First-principles data

| Compound | Symmetry | System | Theory | Remark | Result |
|---|---|---|---|---|---|
| NaCd2InTe4 (sodium cadmium indium telluride) | I-42m | - | r2SCAN+rVV10 | - | ΔEf -0.60 eV/atom |
| intermetallic YFePd6 | P4/mmm | - | r2SCAN | - | real part of the dielectric function at 633 nm 2.9; imaginary part of the dielectric function at 633 nm 18 |
| Na4TlY3O8 (sodium thallium yttrium oxide) | R-3m | - | r2SCAN | - | electron effective mass in the ab plane 0.33 m_0; me* along c 0.63 m_0 |
| amorphous Nb53Ba27Si20 oxide | - | - | r2SCAN+rVV10 | a learned potential made the glass | dens. 4.417 g/cm^3; elastic modulus 57.759 GPa; average cation coordination number 5.912; average distance between bonded atoms 2.237 Å; per-atom formation energy -3.044 eV/atom |
| intermetallic RuZn15 | P-6m2 | - | r2SCAN | - | atomic volume 13.9 A^3/atom |
| intermetallic MnNi2Cu | P4/mmm | - | r2SCAN | - | σ_abs/V for a small spherical nanoparticle in water at λ = 400–700 nm 14 μm²/μm³; σ_abs/V for a small spherical nanoparticle in water at λ = 700–1350 nm 4.8 μm²/μm³ |
| intermetallic NiPd | Cmcm | - | r2SCAN + SOC | - | orbital contribution to the Ni magnetic moment with spins oriented along the a axis 0.068 μ_B; orbital contribution to the Pd magnetic moment with spins oriented along the a axis 0.037 μ_B; m_orb(Ni) for M ∥ c 0.076 μ_B; m_orb(Pd) for M ∥ c 0.028 μ_B |
| intermetallic BaPt4Zn6 | P-6m2 | - | r2SCAN | - | σ_abs/V for a small spherical nanoparticle in water at λ = 400–700 nm 18 μm²/μm³; σ_abs/V for a small spherical nanoparticle in water at λ = 700–1350 nm 3.3 μm²/μm³ |
| Tl2ReTc3O16 (thallium rhenium technetium oxide) | P1 | - | r2SCAN+rVV10 | - | bulk modulus B0 21 GPa |
| PbWO4 (101) (scheelite structure)/Ag (001) interface | - | - | r2SCAN+rVV10 | - | separation between the metal and substrate slabs 2.38 Å |
| CsRb3Se2 (cesium rubidium selenide) | P-4m2 | - | PBEsol | - | atomic volume 43.3 A^3/atom |
| Ca4SiN4 | P2_1/c | antisite Si on the N sublattice, reduced coordinates (0.4, 0.53, 0.6), position 4e | r2SCAN with HSE06 band edges | further charges may be stable | (0/-) defect level above the top of the valence band 1.82 eV; (0/-) defect level below the bottom of the conduction band 0.64 eV |
| face-centered cubic Rh | - | - | r2SCAN | - | ⟨V_Bader⟩(Rh) 13.7 Å3 |
| Zn2SiAs3 | Imm2 | - | r2SCAN | - | ΔEf -0.21 eV/atom |
| NaLiTe (sodium lithium telluride) | P4_2/mmc | - | PET-MAD-S 1.6 (machine-learned potential) | without LO-TO splitting | top zone-centre optical mode 295 cm^-1 |
| amorphous Ga0.52Zn0.48O1.26 | - | - | r2SCAN+rVV10 | a learned potential made the glass | dens. 5.268 g/cm^3; elastic modulus 98.242 GPa; average cation coordination number 4.391; average distance between bonded atoms 1.934 Å; per-atom formation energy -1.801 eV/atom |
| intermetallic WRu4Al3 | I4/mmm | uniaxial strain ∥ [100]: -2.25% | PBEsol | - | atomic volume 13.4 A^3/atom |
| CsNiO2 | Cmce | temperature: 300 | Boltzmann equation in PET-OMat, on a structure that the potential relaxed and DFT didn't | - | average lattice thermal conductivity at 300 K from the Boltzmann transport equation with a machine-learned potential 1.21 W/m·K; lattice thermal conductivity (LTC) along the highest-LTC direction, MLFF-based BTE, 300 K 1.71 W/m·K; lattice thermal conductivity along the least conductive direction at 300 K (BTE, machine-learned potential) 0.63 W/m·K; lattice thermal conductivity anisotropy ratio κ_max/κ_min at 300 K (BTE, machine-learned potential) 2.72; directionally averaged lattice thermal conductivity κL of the isotopically pure crystal at 300 K from the phonon BTE with an ML potential 1.21 W/m·K; average fractional linewidth Γ/ω at T = 300 K from the phonon BTE with an ML potential 5.80 % |
| amorphous B-C-Si (40 at.% C and 7 at.% Si, balance B, 2.475 g/cc) | - | - | r2SCAN | a learned potential made the glass | dielectric constant κ (static) 11.593 |
| InGa3P2As2 | P3m1 | at 1 GPa | LDA | - | atomic volume 21.8 A^3/atom |
| C5H7ON3S·3H2O (110) surface | P-1 | - | r2SCAN+rVV10 | - | E_surf 0.20 J/m2 |
| Pr5Co2B6 (praseodymium cobalt boride) | R-3m | - | r2SCAN | - | average Bader charge of Pr 0.84 e; average Bader charge of Co -0.50 e; average Bader charge of B -0.49 e |
| SrPdCuGe2 (strontium palladium copper germanide) | I-4m2 | - | PET-OMAD-S (machine-learned potential) | - | bulk modulus B0 80 GPa |
| Sr3Fe2O6 | R-3c | - | r2SCAN+U | - | hole effective mass mh* in the (001) plane 5.9 m_0; effective mass of holes in the c direction 1.6 m_0 |